Calculations on CuRhBa [No. 187] with r²SCAN yield a barium 5p occupation number per atom of 6.0, an E_F-referenced center of mass of the occupied Ba 5p partial DOS of -13.15 eV, a rhodium 4d occupation number per atom of 8.9, an E_F-referenced center of mass of the occupied Rh 4d partial DOS of -1.49 eV, a copper 3d occupation number per atom of 9.7 and an E_F-referenced center of mass of the occupied Cu 3d partial DOS of -2.84 eV. With r²SCAN, we obtain for ZnBiF₅ [No. 15] a bismuth 6s occupation number per atom of 1.9, a barycentre of the filled part of the Bi 6s band referenced to the valence band edge E_v of -7.51 eV, a bismuth 6p occupation number per atom of 0.9, a barycentre of the filled part of the Bi 6p band referenced to the valence band edge E_v of -4.49 eV, a zinc 3d occupation number per atom of 9.9 and a barycentre of the filled part of the Zn 3d band referenced to the valence band edge E_v of -3.44 eV. With r²SCAN, we obtain for Pd₄GeSe₈ [No. 166] a palladium 4d occupation number per atom of 8.8, an E_F-referenced center of mass of the occupied Pd 4d partial DOS of -3.94 eV, a germanium 4s occupation number per atom of 1.6, an E_F-referenced center of mass of the occupied Ge 4s partial DOS of -8.04 eV, a germanium 4p occupation number per atom of 2.1 and a selenium 4p occupation number per atom of 4.3. Calculations on Ga₅NbTi₆ [No. 71] with r²SCAN yield a titanium 3d occupation number per atom of 2.9, an E_F-referenced center of mass of the occupied Ti 3d partial DOS of -1.67 eV, a niobium 4d occupation number per atom of 4.5, an E_F-referenced center of mass of the occupied Nb 4d partial DOS of -1.68 eV, a gallium 4s occupation number per atom of 1.2 and an E_F-referenced center of mass of the occupied Ga 4s partial DOS of -7.07 eV.